First-principles data

When a Ge-on-Te antisite defect in Ag$_{2}$HgGeTeS$_{3}$ (#8) is calculated with the study of a defect in DD-RSH-CAM (with r²SCAN+rVV10's lattice and size correction), the DD-RSH-CAM acceptor transition level of the defect relative to the valence band maximum is 0.92 eV and the deepest defect level from the nearest band edge (DD-RSH-CAM) is 0.15 eV.
When interstitial H in GeSiS3 (P21/c) is calculated with the study of a defect in DD-RSH-CAM (with r²SCAN+rVV10's lattice and size correction), the DD-RSH-CAM acceptor transition level of the defect relative to the valence band maximum is 1.76 eV, the deepest defect level from the nearest band edge (DD-RSH-CAM) is 1.51 eV, the interstitial H donor level below the CBM (DD-RSH-CAM) is 1.51 eV and the DD-RSH-CAM formation energy of H_i⁺ at the VBM referenced to H$_{2}$ gas is -0.15 eV.